r²SCAN run on Zr3NiH (space group Cmcm) finished: density = 6.83 g/cm³, energy above competing phases = 40 meV/atom, cohesive energy = 5.15 eV/atom, states at Fermi level = 0.78 per eV per atom